{"formula": "HfZrTiAl", "sg": "I-4m2", "xc": "r2SCAN meta-GGA", "hydrostatic bulk modulus [GPa]": 94.7}
{"formula": "Mg3TiPt4", "sg": "P4/mmm", "xc": "r2SCAN meta-GGA", "hydrostatic bulk modulus [GPa]": 145}
{"formula": "Ca2LaBiO6", "sg": "R-3", "xc": "r2SCAN meta-GGA", "hydrostatic bulk modulus [GPa]": 112}
{"formula": "YZnPS", "sg": "R-3m", "xc": "r²SCAN+rVV10", "hydrostatic bulk modulus [GPa]": 37.3}